DFT results

C$_{15}$H$_{13}$ClN$_2$O$_2$ (P$\bar{1}$) was studied in r2SCAN + spin-orbit coupling, where its r2SCAN gap with the coupling equals 2.69 eV.

Electrons in rock-salt BaSe (Fm-3m) was studied in r2SCAN + spin-orbit coupling, where its Seebeck coefficient at 900 K (doping 1e+18 per cm³) equals -640 μV/K, its Seebeck coefficient at 900 K (doping 1e+19 per cm³) equals -443 μV/K, its Seebeck coefficient at 900 K (doping 1e+20 per cm³) equals -249 μV/K and its Seebeck coefficient at 900 K (doping 1e+21 per cm³) equals -90 μV/K.

A P dopant on an As site in Ta$_4$Co$_5$As$_5$ (I$\bar{4}$) (Wyckoff position 8g (0.09, 0.21, 0.75)) was studied in r2SCAN with HSE06 band edges, where its unpaired electrons (charge +2) equals 0.00, its unpaired electrons (charge +1) equals 1 and its unpaired electrons (charge 0) equals 0.00.

Within r2SCAN+rVV10, a monoclinic Cu$_2$GeSe$_3$ (010)/tetragonal MgAs$_4$ (100) stack is found to have a work of separation of 0.69 J/m², a shortest distance across of 2.32 Å and an interface dipole of 0.33 eV.

Y$_2$IrSi$_2$ (C2/m) was studied in DFT (r2SCAN), where its net magnetic moment equals 0.1 μB per atom.

Within r2SCAN+D3(BJ)-ATM, S substituting for N in B5N4P (I-4) (1 in 16) is found to have a substitution energy of 5.0 eV.

Within r2SCAN+SOC, NiCoS2 (P-4m2) (remark: not the ground state) is found to have a net magnetic moment of 0.6 μB per atom.

W$_2$FeB$_2$ (Immm) was studied in DFT (r2SCAN), where its formation energy equals -0.4 eV per atom.

Within DFT (r2SCAN), AgVS$_2$ (P6$_3$/mmc) is found to have a bulk modulus of 74 GPa.

NiRh4Ga3 (R-3m) was studied in DFT (r2SCAN), where its net magnetic moment equals 0.2 μB per atom.

SnMoF$_6$ (C2/m) was studied in hybrid DFT (HSE06), where its sizes of the largest moments within atomic spheres (Mo) equals 1.10 μB.

La on the Y site in La$_3$YO$_6$ (R$\bar{3}$) (3b position, fractional coordinates 0, 0, 0.5) was studied in r2SCAN with HSE06 band edges, where its unpaired electrons (charge 0) equals 0.00 and its unpaired electrons (charge -1) equals 1.

C4H6N4O2 (Cmcm) was studied in hybrid DFT (HSE06), where its computed least direct gap equals 6.55 eV and its computed band gap with spin-orbit coupling equals 6.43 eV.

Sr$_6$Ca$_3$Sn$_7$Se$_{16}$ (Pm$\bar{3}$n) was studied in the study of doping limits (r2SCAN+rVV10, against HSE06's band edges), where its p-type doping limit above the valence-band top equals -0.81 eV and its n-type doping limit below the conduction-band bottom equals 0.40 eV.

Within r2SCAN+U, Ba2Fe3O8 (P-1) is found to have an isochoric specific heat at 298 K of 0.448 J/(g K).

Within TASK, a freestanding sheet of HfTiSnS6 (Cm) (2-layer) is found to have a mean electron effective mass of 0.60 electron masses.